Calculated properties

C4H20Cl4CoN2O4 in P-1 / r2SCAN+U+rVV10 / Weiss temperature -2.8 K
C2H14F4N2O2V in P-1 / r2SCAN+U+rVV10 / Weiss temperature 0.11 K
Ag2ZrF7 in No. 15 / r²SCAN / Weiss temperature 292 K
Li2MnFe(BO3)2 in Cc / r2SCAN+U / Weiss temperature 7.9 K
Gd2(CN2)NBr in Cmmm / r²SCAN / Weiss temperature -22 K
Li4NiTaO6 in No. 5 / r2SCAN+U / Weiss temperature 0.67 K
CrSbF4 in No. 31 / r2SCAN+U / Weiss temperature -117 K
K5EuTaP4 in No. 9 / r2SCAN+U / Weiss temperature -7.8 K
La3OsO8 in No. 2 / r²SCAN / Weiss temperature -49 K
Fe4OF7 in No. 36 / r2SCAN+U / Weiss temperature -381 K / spin-wave bandwidth 51 meV
V4O3F9 in P1 / r2SCAN+U / Weiss temperature 258 K
ScHf2Co in No. 63 / r²SCAN / Weiss temperature 20 K
B2 ScMg in Pm-3m / r²SCAN / Weiss temperature 51 K
Rh2VIn in No. 123 / r²SCAN (remark: With all its spins parallel, the crystal lies 12 meV per spin above this order in r2SCAN, which is far more than in the model. So its spins don't follow the model, and none of these values can be relied on) / Weiss temperature 309 K
Fe2Mo3O8 in No. 36 / r2SCAN+U / Weiss temperature -37 K [expt.: Fe2Mo3O8 (P63mc): Curie-Weiss temperature -75 K (along c)]
V5Ga4 in No. 139 / r²SCAN / Weiss temperature -1680 K
KLiAgF6 in No. 5 / r²SCAN / Weiss temperature -0.68 K
CoMn2O4 in I41/amd / r²SCAN / Weiss temperature -501 K
Rb2GdYSe4 in P-3m1 / r2SCAN+rVV10 / Weiss temperature -10 K
YFeSn3 in No. 38 / r²SCAN / Weiss temperature -579 K
RbTcO3 in No. 2 / r²SCAN (remark: With all its spins parallel, the crystal lies 35 meV per spin above this order in r2SCAN, which is far less than in the model. So its spins don't follow the model, and none of these values can be relied on) / Weiss temperature -487 K
La3Ir3O11 in No. 201 / r²SCAN / Weiss temperature -27 K
C24H24Cl6Cu2N4O8 in No. 2 / r2SCAN+rVV10 / Weiss temperature -99 K
AgSbAsO6 in No. 15 / r²SCAN / Weiss temperature -112 K